Calculated properties

a Cu₂ZnTiS₄(123) slab in I4̄, tetragonal was studied in DFT-r2SCAN (remark: perhaps lowered by a distortion), where its specific surface energy equals 0.59 J m⁻². Within DFT-r2SCAN, the YRh$_{2}$(11$\bar{2}$3) surface in P6$_{3}$/mmc, hexagonal is found to have a specific surface energy of 1.94 J m⁻². Within r2SCAN+rVV10, the (01-13) surface of MoAgAsS in P3m1 (remark: may be polar) is found to have a specific surface energy of 1.22 J m⁻². Within DFT-r2SCAN, the ZrTi$_{3}$Cr$_{2}$Mn$_{6}$(01$\bar{1}$2) surface in P3m1, trigonal is found to have a specific surface energy of 2.21 J m⁻². the CuAlCr$_{4}$S$_{8}$(100) surface in F$\bar{4}$3m, cubic was studied in DFT-r2SCAN (remark: may be polar), where its specific surface energy equals 0.73 J m⁻². The (111) surface of Zr4O5N2 in I4cm was studied in DFT-r2SCAN, where its specific surface energy equals 1.21 J m⁻². Within r2SCAN+rVV10, the Nd$_{3}$AlSe$_{6}$(110) surface in Cmc2$_{1}$, orthorhombic is found to have a specific surface energy of 0.65 J m⁻². The (10-10) surface of RuIr2Co2 in P-3m1 (6.9 Å film) was studied in SevenNet-l3i5 (machine-learned potential), where its specific surface energy equals 2.75 J m⁻². Within DFT-r2SCAN, the (010) surface of TbNiAl2 in Cmcm (ending in Tb over 2 Al) is found to have a specific surface energy of 1.42 J m⁻². Within r2SCAN+rVV10, the VGa$_{15}$Bi$_{8}$P$_{8}$(011) surface in C2, monoclinic is found to have a specific surface energy of 0.72 J m⁻². The (010) surface plane of lead aluminate (PbAl$_{2}$O$_{4}$) in Ama2, orthorhombic (a half-occupied layer of O termination above Pb) was studied in DFT-r2SCAN, where its specific surface energy equals 1.19 J m⁻². Within DFT-r2SCAN, the AgZn$_{3}$GaS$_{5}$(012) surface in P1, triclinic is found to have a specific surface energy of 0.46 J m⁻².